DFT results

With DFT-r2SCAN, we obtain for monoclinic Cu2GeS3 in Cc an ω_max of 408 cm^-1, a highest LO phonon frequency at Γ of 408 cm^-1, an average phonon frequency ⟨ω⟩ of 208 cm^-1, a Debye temperature from the first moment of the phonon density of states of 398 K, a max. phononic bandgap width of 65 cm^-1 and a zero-point vibrational energy of 38.6 meV per atom. When it is measured, the Debye temperature is 254 K (300 K).

Calculations on Pb_Bi in rhombohedral BiI3 (Δμ from equilibrium with the host's decomposition products) with r²SCAN+rVV10 with HSE06 band edges yield a defect formation energy with E_F halfway between the VBM and CBM of 0.48 eV.

Calculations on a ScMgRhSn(111) slab in F-43m with DFT-r2SCAN (remark: may be polar) yield a surface energy per unit area of 1.06 J/m².

Calculations on ZrSiTe/1L-α-In2Se3 (octahedral In down) with r²SCAN+rVV10 yield a work of separation without relaxation of 0.256 J/m², a height of the monolayer above the substrate surface of 3.511 Å, a work function Φ of the contact of 4.922 eV and a vacuum-level shift ΔE_vac upon sheet adsorption of -0.938 eV.

With MACE-MPA-0 (machine-learned potential), we obtain for Cs2CaCl2I2 in I4/mmm (uniaxial strain ε = +3% along [100]) an energy difference ΔE with respect to the unstrained lattice of 3.158 meV per atom and a σ (uniaxial, tension positive) of 0.772 GPa.

With DFT-r2SCAN, we obtain for Y5Al in Cmmm a ρλ figure of merit along the worst transport axis of 45.7 ×10⁻¹⁶ Ω m².

With r²SCAN+rVV10, we obtain for C6H13HgNO2Se in P2_1 a 2p orbital population per N atom (occupied states) of 4.0, a centre of gravity of the occupied N 2p states with respect to the top of the valence band of -6.24 eV, a 1s orbital population per H atom (occupied states) of 0.6, a centre of gravity of the occupied H 1s states with respect to the top of the valence band of -5.72 eV, a 5d orbital population per Hg atom (occupied states) of 9.8 and a centre of gravity of the occupied Hg 5d states with respect to the top of the valence band of -6.17 eV.

Calculations on SrMgAgZn in R3m with DFT-r2SCAN yield a bulk modulus B of 36 GPa.

Calculations on Cd3SnTe4 in Pm-3m ([110]–[001] shear strain: +1.5%) with DFT-HSE06 yield a theoretical energy band gap of 0.00 eV.

Calculations on Tl2Pd5Se6 in P4_2/mnm with DFT-r2SCAN yield a ρ of 7.26 g/cm3, a decomposition energy (negative if stable) of 48 meV per atom, a cohesive energy per atom of 3.45 eV/atom and a N(E_F) of 0.05 per eV per atom.

Calculations on Sr4Mg3Al in P4/mmm with DFT-r2SCAN yield a principal EFG component V_zz at the Al site of -0.76 ×10²¹ V/m², an Al quadrupolar asymmetry parameter η_Q of 0.00, an Al quadrupolar coupling magnitude of 2.70 MHz and a highest NQR transition frequency for Al of 0.810 MHz.

Calculations on p-type conduction in LiSr2Si3 in Fddd with r²SCAN + SOC (remark: The undoped crystal's own electrons and holes change the coefficient by 10 μV/K or more up to 10²⁰ per cm³ at 300 K, up to 10²⁰ at 600 K and up to 10²¹ at 900 K, and the second set's often at heavier doping and lower temperature too. Those values, of which some even have their sign reversed, hang on the gap, and on giving electrons and holes the same relaxation time. r2SCAN usually makes a gap too narrow. HSE06 gives these bands no gap) yield a thermoelectric power (TEP) at room temperature with doping of 1e+18 per cubic centimetre of 25 μV K⁻¹, a thermoelectric power (TEP) at room temperature with doping of 1e+19 per cubic centimetre of 45 μV K⁻¹, a thermoelectric power (TEP) at room temperature with doping of 1e+20 per cubic centimetre of 129 μV K⁻¹ and a thermoelectric power (TEP) at room temperature with doping of 1e+21 per cubic centimetre of 45 μV K⁻¹.

Calculations on K2AgMnCl6 in C2/m with r²SCAN+U+rVV10 yield a net spin moment of 0.40 Bohr magnetons per atom.

With r²SCAN+U+rVV10, we obtain for NiSnF6·6H2O in R-3 an effective density of states for holes at room temperature of 8.8e+20 cm⁻³, a valence-band separation E_v1 − E_v2 within the VBM spin channel of 0.00 eV and a depth of the opposite-spin valence-band top below the VBM of 0.18 eV.

With DFT-r2SCAN, we obtain for Ba2Zn3Si4 in C2/m a lightness in the CIE L*a*b* color space of 75, a CIELAB a* (+ red, − green) of 1, a color parameter b* of -2 and a C*_ab of 2.

With Meep, on r²SCAN+rVV10, we obtain for La4Pt3Te in P6_3/mmc a WGP extinction ratio at 365 nm of 36.6 dB and a transmission of the wire grid at 365 nm of 63 %.

Calculations on a BaAgP (0001)/Sm2O2Te (101) stack, fit 2 with r²SCAN+rVV10 yield an interface separation energy of 0.983 J/m², a shortest film–substrate distance of 2.52 Å and an interfacial dipole shift of -0.809 eV.

With r²SCAN+rVV10, we obtain for NaLa6FeI12 in R-3 an energy above the ground-state hull of 32 meV per atom, a cohesive energy per atom of 3.93 eV/atom, a ρ of 4.95 g/cm3 and an energy of formation including the spin-orbit interaction of -1.471 eV/atom.

With SCAN+rVV10, we obtain for Co4Pd4Pt5 in I4/m a density of states within about 0.4 eV of the Fermi energy of 0.759 states/eV per atom, a spin polarization near the Fermi level of -25.42 % and a highest spin moment of any atom of 2.191 μB.

With DFT-r2SCAN, we obtain for ordered CaMg0.5Zn1.5Si2 in P-4m2 an optical reflectivity R at 450 nm of 54 %, an optical reflectivity R at 550 nm of 47 %, an optical reflectivity R at 633 nm of 46 % and an optical reflectivity R at 650 nm of 45 %.

Calculations on SrTb2S4 in Pnma with DFT-r2SCAN (remark: 4f levels left out) yield a hydrostatic pressure coefficient of the energy gap of -55.0 meV/GPa, a theoretical band gap volume deformation potential of 3.29 eV, a theoretical a_V (lowest direct gap) of 3.29 eV and a bulk modulus of 59.7 GPa.

With r²SCAN+U, we obtain for Tutton salt Cs2Cr(SO4)2·6H2O an energy above the ground-state hull of 31 meV per atom and a ρ of 2.75 g/cm3.

Calculations on ordered Ba0.5Ca1.5Ni3Cu in R3m with DFT-HSE06 yield a density of states within about 0.4 eV of the Fermi energy of 0.402 states/eV per atom.

Calculations on C4H14N12O2 in P21/c with r²SCAN+rVV10 yield an energy spacing of the two uppermost valence bands of 0.00 eV.